DFT results

r2SCAN meta-GGA run on GaCe₂B₉ (space group #65) finished: cell volume V = 552.0 Å³, number of formula units Z = 4, volume per atom = 11.50 Å³
r2SCAN meta-GGA run on Rh₁₂Sc₂P₇ (space group #174) finished: conventional cell volume = 295.5 Å³, number of formula units Z = 1, volume per atom = 14.07 Å³
PET-OMat-S (machine-learned potential) run on Ba2Cu2CoO2S2 (space group I4/mmm) (remark: doubtful: it relaxed to a cell whose proportions differ from the given one's by over 8%) finished: unit cell volume = 319.2 Å³, number of atoms in the cell = 18, volume per atom = 17.73 Å³
r2SCAN+rVV10 run on HoPSe₄ (space group #2) finished: unit cell volume = 321.1 Å³, number of atoms in the cell = 12
PET-MAD-S 1.6 (machine-learned potential) run on WTi₃C₄ (space group #221) finished: conventional cell volume (8 atoms) = 81.57 Å³, volume per atom = 10.20 Å³
r2SCAN+U run on Li4Mo5F19 (space group C2/m) finished: cell volume = 1371 Å³, number of atoms in the cell = 112, volume per atom = 12.24 Å³
HSE06 hybrid DFT run on Ga₃NPBi (space group #1) finished: unit-cell volume = 118.4 Å³, number of atoms in the cell = 6
GGA-PBEsol run on calcite-type ScBO3 (space group R-3c) finished: unit cell volume (hexagonal axes, 30 atoms) = 299.3 Å³
rev-vdW-DF2 run on PdPt2RhSe4I2F2 (space group Pm) finished: volume of the unit cell = 267.8 Å³, number of formula units Z = 1
r2SCAN+rVV10 run on Tl2ZrSnS4 (space group C2/c) finished: cell volume (32 atoms) = 793.9 Å³, volume per atom = 24.81 Å³
r2SCAN meta-GGA run on In₂IrSr (space group #63) finished: unit cell volume = 387.8 Å³, number of formula units Z = 4
PBE+D3(BJ) run on Sb₂STe₂ (space group #160) finished: cell volume (hexagonal axes, 15 atoms) = 426.6 Å³, volume per atom = 28.44 Å³